Simulation summary

r2SCAN+rVV10 run on tetragonal Li3AgAt4 (No. 121) finished: energy above hull = 26 meV/atom, density = 5.62 g/cm³, formation energy with spin-orbit coupling = -0.757 eV/atom
r2SCAN+rVV10 with HSE06 band edges run on cubic Ga4SbAs3 (No. 215), Sb vacancy, growth conditions most conducive to defect formation (remark: further charges may be stable) finished: formation energy with Fermi level in mid gap = 2.57 eV
DFT-r2SCAN run on rhombohedral AgInS2 (No. 166) finished: mean linear thermal expansion (100 K) = 16.7 ppm/K, mean linear thermal expansion (200 K) = 20.0 ppm/K, mean linear thermal expansion (300 K) = 21.0 ppm/K, mean linear thermal expansion (400 K) = 21.0 ppm/K, mean linear thermal expansion (500 K) = 22.0 ppm/K
PET-MAD-S 1.6 (machine-learned potential) run on tetragonal K2NaLaF6 (No. 87) finished: volume = 18 Å³/atom
r2SCAN+U run on monoclinic MnHPO3 (No. 14) finished: elastic constant (C11) = 86.8 GPa, elastic constant (C12) = 47.6 GPa, elastic constant (C13) = 43.8 GPa, elastic constant (C22) = 83.8 GPa, elastic constant (C23) = 38.1 GPa, elastic constant (C33) = 118 GPa
DFT (LDA) run on (100) tetragonal LiCdPSe4 surface (No. 82), t_film = 6.2 Å finished: computed band gap = 2.1 eV
DFT-r2SCAN run on Si(111)/PdSi(001) heterointerface with Al atoms occupying Si sites, 0.65×10¹⁴ cm⁻² (remark: an idealized interface; this method failed its lab check) finished: segregation energy (from the interior of Si) = -1.99 eV, segregation energy (from the interior of PdSi) = -0.13 eV, shift of the electron barrier (doped less clean) = 0.02 eV
DFT-HSE06 run on rhombohedral CaPu(BO3)2 (No. 148) finished: computed least direct gap = 3.27 eV
DFT-r2SCAN run on YPdIn (P-62m) (remark: without LO-TO splitting) finished: highest zone-center phonon frequency = 169 cm-1
DFT (LDA) run on HgSiN2 (I-42d) (remark: doubtful: it includes the strain energy of another functional's geometry) finished: formation energy = -0.6 eV/atom
r2SCAN with spin–orbit coupling run on Hg2CdZnS4 (I-42m), holes (remark: The undoped crystal's own electrons and holes change the coefficient by 10 μV/K or more up to 10¹⁸ per cm³ at 900 K, and the second set's often at heavier doping and lower temperature too. Those values hang on the gap, and on giving electrons and holes the same relaxation time. r2SCAN usually makes a gap too narrow. HSE06 gives these bands a gap of 1.38 eV) finished: Seebeck coefficient at 600 K (doping 1e+18 per cm³) = 662 μV/K, Seebeck coefficient at 600 K (doping 1e+19 per cm³) = 467 μV/K, Seebeck coefficient at 600 K (doping 1e+20 per cm³) = 276 μV/K, Seebeck coefficient at 600 K (doping 1e+21 per cm³) = 117 μV/K
r2SCAN shifted to the HSE06 gap run on monoclinic CsTa(PO4)2 (No. 12) finished: refractive index at 589 nm (along b) = 1.68, refractive index at 589 nm (at 32° from c) = 1.68, refractive index at 589 nm (at 36° from a) = 1.70